Crystal, Symmetry, Method, Result
AuSn3Ti5, "Ima2, No. 46", r²SCAN, states at Fermi level with spin-orbit coupling 0.69 per eV per atom
GdIrSi3, "I4mm, No. 107", r²SCAN, states at Fermi level with spin-orbit coupling 0.27 per eV per atom
CCa2Ir2Si2, "C2/m, No. 12", r²SCAN, states at Fermi level with spin-orbit coupling 0.50 per eV per atom; cohesive energy with spin-orbit coupling 5.54 eV/atom
FePt9Zn2, "P4/mmm, No. 123", r²SCAN, states at Fermi level with spin-orbit coupling 0.79 per eV per atom; cohesive energy with spin-orbit coupling 4.82 eV/atom
AlPu3, "Pm-3m, No. 221", r²SCAN, states at Fermi level with spin-orbit coupling 1.03 per eV per atom
La5SrTe6, "C2/m, No. 12", r2SCAN+rVV10, states at Fermi level with spin-orbit coupling 0.58 per eV per atom
Ga2Ir2MgSr, "P-3m1, No. 164", r²SCAN, states at Fermi level with spin-orbit coupling 0.33 per eV per atom
Ir12Mn3V, "P4/mmm, No. 123", r²SCAN, states at Fermi level with spin-orbit coupling 0.83 per eV per atom; cohesive energy with spin-orbit coupling 6.00 eV/atom
CaCdSe4Sn2, "P2/m, No. 10", r2SCAN+rVV10, states at Fermi level with spin-orbit coupling 0.008 per eV per atom
B4MoTi3W2, "Amm2, No. 38", r²SCAN, states at Fermi level with spin-orbit coupling 0.32 per eV per atom
S8Ta4V, "P63/mmc, No. 194", r²SCAN, states at Fermi level with spin-orbit coupling 0.32 per eV per atom; cohesive energy with spin-orbit coupling 5.79 eV/atom
Ag2Sc8Sn, "C2/m, No. 12", r²SCAN, states at Fermi level with spin-orbit coupling 0.62 per eV per atom
Ca4CoSn8, "Pmm2, No. 25", r²SCAN, states at Fermi level with spin-orbit coupling 0.50 per eV per atom
Al3Hf2V, "R-3m, No. 166", r²SCAN, states at Fermi level with spin-orbit coupling 0.28 per eV per atom; cohesive energy with spin-orbit coupling 5.06 eV/atom
B6TaV4, "Cmmm, No. 65", r²SCAN, states at Fermi level with spin-orbit coupling 0.32 per eV per atom; cohesive energy with spin-orbit coupling 6.61 eV/atom
AuCHf3, "Cmcm, No. 63", r²SCAN, states at Fermi level with spin-orbit coupling 0.42 per eV per atom
Ba4Bi4Ge, "P42/nmc, No. 137", r2SCAN+rVV10, states at Fermi level with spin-orbit coupling 0.18 per eV per atom
BrTeTl2, "Cmcm, No. 63", r2SCAN+rVV10, states at Fermi level with spin-orbit coupling 0.08 per eV per atom
GaPtSrZn, "R3m, No. 160", r²SCAN, states at Fermi level with spin-orbit coupling 0.40 per eV per atom
HfPdSc2, "P4/mmm, No. 123", r²SCAN, states at Fermi level with spin-orbit coupling 0.85 per eV per atom
Pt2SnY, "P63/mmc, No. 194", r²SCAN, states at Fermi level with spin-orbit coupling 0.45 per eV per atom
Sr2Pt4GaGe3, P-4m2, r²SCAN, states at Fermi level with spin-orbit coupling 0.52 per eV per atom
AmBi2Cd, "I4/mmm, No. 139", r2SCAN+rVV10, states at Fermi level with spin-orbit coupling 0.44 per eV per atom
AgMnS4Ta, "Imma, No. 74", r²SCAN, states at Fermi level with spin-orbit coupling 0.23 per eV per atom